Simulation summary

LiAsTeS [P21/m], temperature: 300; Boltzmann equation in PET-MAD (on a structure that the potential relaxed and DFT didn't); Λ at κ_cum/κL = 0.5 (MLP-based phonon BTE, 300 K): 15.2 nm
Bi2PtTeSe4 [P3m1], temperature: 300; Boltzmann equation in PET-MAD (on a structure that the potential relaxed and DFT didn't); Λ at κ_cum/κL = 0.5 (MLP-based phonon BTE, 300 K): 42.8 nm